At the r2SCAN+rVV10 level, a cubic ScSe (100)/olivine-type Ca$_2$GeO$_4$ (100) stack, fit 2 shows a minimum interfacial distance of 2.10 Å and a dipole potential step across the interface of 2.45 eV. According to r²SCAN, CaFe2PN (space group Cmcm) has a mean Bader atomic volume of calcium of 11.6 Å^3, a mean Bader atomic volume of iron of 11.2 Å^3, a mean Bader atomic volume of phosphorus of 18.8 Å^3 and a mean Bader atomic volume of nitrogen of 13.6 Å^3. According to r2SCAN with HSE06 band edges, phosphorus replacing arsenic in beryllium arsenide (BeAs$_2$) (space group C2/c, No. 15) (8f site at (0.17, 0.06, 0.93), most favorable growth conditions for the defect) has an energy of formation for net charge 0 with the electron chemical potential at the VBM of 0.04 eV. At the r2SCAN+rVV10 level, the (101) Al$_2$SbP surface (space group I-42d, No. 122) (half a plane of Sb termination above Al, from the bulk band edges) shows a conduction band minimum below the vacuum level of 3.80 eV. According to HSE06, gallium replacing arsenic in hafnium rhodium arsenide (HfRhAs) (space group Pnma, No. 62) (on 1 of 8 sublattice sites) has a substitutional energy of 1.05 eV. According to HSE06 with r2SCAN's spin-orbit shift, an YOBr/In2Se3-down heterobilayer has a computed E$_g$(In$_2$Se$_3$-down) of 1.50 eV and a computed E$_g$(YOBr) of 5.89 eV. At the r2SCAN+DMFT at 600 K with a fixed double counting level, Cu3Ni4ZrO12 (space group Im-3) (double counting: fixed, bands: r2scan, kelvin: 600) shows a smaller of the magnetic-ion shares of the valence and conduction band edge states in DMFT, taken as 0 when no gap exists or a wide band sets it of 0.00 %. At the r²SCAN level, BaZn9Al4 (space group I4/mcm) shows a mean Bader atomic volume of barium of 25.8 Å^3, a mean Bader atomic volume of zinc of 17.5 Å^3 and a mean Bader atomic volume of aluminum of 13.7 Å^3. At the mBEEF level, arsenic replacing sulfur (site 5 of 5) in Mg$_3$Zn$_5$S$_5$Te$_3$ (space group P3m1, No. 156) (on 1 of 15 sublattice sites) (remark: doubtful: it includes the strain energy of another functional's geometry) shows a substitutional energy of 2.07 eV. At the r²SCAN level, platinum hafnium oxide (Pt$_2$HfO$_6$) (space group P4$_2$/mnm, No. 136) (temperature: 300) shows a max. principal κ$_L$ (300 K, BTE, r2SCAN) of 20.59 W/(m·K), a lattice contribution to the thermal conductivity at 300 K (directional average, single isotope per element, r2SCAN + BTE) of 19.44 W/(m·K), a fractional four-phonon contribution to the inverse lifetime of heat-carrying phonons at 300 K from Boltzmann transport theory at the r2SCAN level of 5.8 %, a phonon mean free path at which the normalized cumulative κ$_L$ reaches 0.5 (BTE with r2SCAN, T = 300 K) of 54.6 nm, a r2SCAN phonon thermal conductivity in the a direction at 300 K from Boltzmann transport theory of 18.53 W/(m·K) and a b-axis lattice thermal conductivity at 300 K from the Boltzmann transport equation with r2SCAN of 18.53 W/(m·K). At the r²SCAN level, SrCuZn$_2$Al intermetallic (space group Imm2, No. 44) shows a nearest-neighbour bond length d(Cu–Al) of 2.49 Å, a nearest-neighbour bond length d(Cu–Zn) of 2.51 Å and a nearest-neighbour bond length d(Sr–Zn) of 3.26 Å. At the r²SCAN level, hafnium indium carbide (Hf$_2$In$_8$C) (space group R-3m, No. 166) shows a magnetization M of 0.00 μB/atom. According to r²SCAN, MoRuRhPt (space group Pmmm) has a width of the hyperbolic frequency range of 0.00 eV and an average interband contribution to Im(ε) in the 800–2500 nm range of 71. According to r2SCAN shifted to the HSE06 gap, KHS$_3$ (space group P2$_1$, No. 4) has a refractive index approximately perpendicular to (001) at a wavelength of 589 nm of 1.92, an index of refraction for b-polarized light (589 nm) of 2.09 and a refractive index at 589 nm in a direction 10° from the a axis of 2.25. At the PBEsol+D3(BJ) level, CH$_3$Cl$_3$Sn (space group Pnma, No. 62) shows a computed lowest direct bandgap of 3.880 eV. According to r2SCAN+rVV10, CmHI2 (space group R3m) has a Bader partial charge averaged over Cm sites of 1.74 e, an avg. Bader charge (H) of -0.60 e and an avg. Bader charge (I) of -0.57 e.